Computed values

## Zn2Sn3Ta2O13 in P-1
DFT-r2SCAN results
volume of the unit cell: 472.8 Å³
number of atoms in the cell: 40

## NiZr$_{2}$Ge in P2$_{1}$/m, #11
DFT-PBEsol results
cell volume: 139.6 Å³
number of formula units Z: 2

## WSTe in Pmma
rVV10 results
volume of the conventional unit cell (Z = 4): 271.3 Å³

## ThCl$_{4}$ in I4$_{1}$/a, #88
r2SCAN+rVV10 results
cell volume (Z = 4): 527.8 Å³
volume per atom: 26.39 Å³

## C$_{5}$H$_{5}$NSe$_{3}$ in P$\bar{1}$, #2
rVV10 results
unit-cell volume: 374.6 Å³
number of atoms in the cell: 28

## triclinic Y17Bi6AlO36 in P1
r2SCANh results
volume of the unit cell (60 atoms): 914.4 Å³

## MgCdO$_{2}$ in P4/mmm, #123
SevenNet-l3i5 (machine-learned potential) results
volume of the unit cell: 48.02 Å³
number of formula units Z: 1

## CaRhBN in P4/nmm
DFT-r2SCAN results
cell volume V (Z = 2): 103.7 Å³
volume per atom: 12.96 Å³

## Ca3Al2O6 in R3c
DFT-r2SCAN results
unit cell volume (hexagonal axes): 2671 Å³
number of formula units Z: 18

## AlB2-type HfB$_{2}$ in P6/mmm, #191
DFT-r2SCAN results
volume of the conventional unit cell: 29.57 Å³
number of atoms in the cell: 3
volume per atom: 9.858 Å³

## NbLi$_{4}$S$_{2}$Cl$_{3}$ in R3m, #160
HSE06+D3 results
unit cell volume (hexagonal axes, Z = 3): 445.5 Å³

## MgLiNaS$_{2}$ in I$\bar{4}$m2, #119
DFT-r2SCAN results
volume of the conventional unit cell: 203.2 Å³
number of formula units Z: 2